First-principles data

GaKNa₂O₃ (#62) by r²SCAN shifted to the HSE06 gap => onset of direct absorption at 1 per μm 4.36 eV, computed onset above band gap 0.05 eV, onset of direct absorption at 10 per μm 5.08 eV, direct absorption at 589 nm 0.00 per μm, efficiency of an ideal solar cell 0.5 μm thick by direct absorption 0.0 %
FeB-type TiSi (Pnma), +2.25% shear strain between [100] and [010] by DFT (r2SCAN) => density of states within about 0.2 eV of the Fermi level 0.277 states/eV per atom, energy relative to the unstrained cell 3.589 meV/atom, shear stress 3.456 GPa
Ba2MnSi2O7 (C2/c) by r²SCAN+U => bulk modulus 78 GPa
IrOsY(10-14) (#166) by DFT (r2SCAN) => surface energy 2.21 J/m2
B₂O₄Sr (#60), absolute temperature 300 K by DFT (r2SCAN) => median speed (heat carriers) 4.1 km/s
C₃W₂Zr₂ (#12) by DFT (r2SCAN) => plasma frequency 4.20 eV, rms Fermi velocity 4.83 ×10⁵ m/s, resistivity times mean free path 14.4 ×10⁻¹⁶ Ω m², lowest plasma frequency 3.83 eV, highest plasma frequency 4.65 eV, resistivity times mean free path along best axis 12.2 ×10⁻¹⁶ Ω m²
FeMo₄O₁₅Sr₅ (#1) by r²SCAN+U => elastic constant (C24) -2.5 GPa, elastic constant (C25) 0.7 GPa, elastic constant (C26) -1.9 GPa, elastic constant (C34) 9.0 GPa, elastic constant (C35) 1.4 GPa, elastic constant (C36) -0.8 GPa
zinc-blende ZnS (F-43m), temperature: 300 by Boltzmann equation in the hybrid HSE06 => mean lattice thermal conductivity at 300 K by the Boltzmann equation in HSE06 35.39 W/(m K), lattice thermal conductivity in its worst direction at 300 K by the Boltzmann equation in HSE06 35.39 W/(m K), ratio of the best direction's lattice thermal conductivity to the worst's at 300 K by the Boltzmann equation in HSE06 1.00, mean width of the phonons, as a share of their frequency, at 300 K by the Boltzmann equation in HSE06 1.93 %, share of the lattice thermal conductivity that is tunnelling between modes at 300 K by the Boltzmann equation in HSE06 1.00 %; vs experiment: thermal conductivity = 27 W/(m K) (m-ZnS grade)
BaClCoO₂ (#63) by r²SCAN+U => energy above hull 18 meV/atom, density 4.23 g/cm³
huntite C₄CaMg₃O₁₂, native O interstitial (Oᵢ) by r²SCAN with HSE06 band edges (remark: further charges may be stable) => unpaired electrons (charge 0) 0.00, unpaired electrons (charge -1) 1, unpaired electrons (charge -2) 0.00
Co₂Fe₃O₂₄P₆Sb (#1) by r²SCAN+U => effective density of valence states at 300 K 3.4e+20 per cm³, distance to the next valence band of its spin 0.01 eV, distance to the valence top of the other spin 0.08 eV
BiO₄Ta (#30) by DFT (r2SCAN) (remark: signs depend on the cell's orientation) => second-harmonic coefficient (d31) -4.39 pm/V, second-harmonic coefficient (d33) -1.73 pm/V, second-harmonic coefficient (d32) -1.19 pm/V
TiV15O24 (P1) by r²SCAN+U => shear modulus 92.4 GPa, Young's modulus 243 GPa, Poisson ratio 0.31, density 4.88 g/cm³, hydrostatic bulk modulus 218 GPa, universal anisotropy index 0.08
GaPd₂SbZr₂ (#122), absolute temperature 300 K by DFT (r2SCAN) => cubic forces at classical thermal displacements percent of harmonic 14, four phonon percent of heat carrying phonons scattering 5, tunnelling percent of conductivity 2
CuNiZr₄ (#97), neutral vacant Ni site (Va_Ni), 24-atom supercell, referenced to the pure elements by DFT-PBEsol => defect formation energy 1.94 eV
stannite-type Cu₂MnSe₄Sn(103), half a layer of Mn termination above Se by DFT (r2SCAN) => tensile surface stress averaged over directions 1.2 N/m